DFT results

1. orthorhombic Lu2Yb2BaO6 (Cmcm, orthorhombic): r2SCAN meta-GGA conventional cell volume (44 atoms) 643.3 Å³
2. monoclinic Si2AsNO (P21, monoclinic): SevenNet-0 (machine-learned potential) cell volume V 157.4 Å³, number of formula units Z 2
3. triclinic Au2SiS3 (P-1, triclinic): r2SCAN meta-GGA cell volume 328.4 Å³, number of formula units Z 2, volume per atom 27.37 Å³
4. Nb2O5 (Pmmn): DFT (PBE) unit cell volume (14 atoms) 199.7 Å³
5. Ni3PdCd8 (Pm-3m): MS-PBEl cell volume (Z = 1) 237.5 Å³
6. half-Heusler MgLiSb (F-43m, cubic): r2SCAN+rVV10 volume of the unit cell 286.3 Å³, number of formula units Z 4
7. hexagonal HgPdEr (P-62m, hexagonal): r2SCAN meta-GGA unit cell volume (9 atoms) 187.2 Å³
8. Be2Mg4TeSe2S3 (Cm): r2SCAN+D4 unit-cell volume 534.2 Å³, number of formula units Z 2, volume per atom 22.26 Å³